Calculated properties

1. Ca5Ti2N6 (space group P-1): r2SCAN meta-GGA average Bader charge of Ca 1.44 e, average Bader charge of Ti 1.92 e, average Bader charge of N -1.84 e
2. Zr2NiGa2 (space group C2/m): r2SCAN meta-GGA average Bader charge of Zr 1.45 e, average Bader charge of Ni -0.99 e, average Bader charge of Ga -0.95 e
3. Y2Ru (space group P-62m): r2SCAN meta-GGA average Bader charge of Y 1.35 e, average Bader charge of Ru -2.70 e
4. BaPdPtIn2 (space group P4/nmm): r2SCAN meta-GGA average Bader charge of Ba 1.31 e, average Bader charge of Pd -0.78 e, average Bader charge of Pt -1.37 e, average Bader charge of In 0.42 e